Simulation summary

We ran HSE06 on Rb2B2P2O9 in P-1 and found that its calculated E$_{g}$ is 7.55 eV.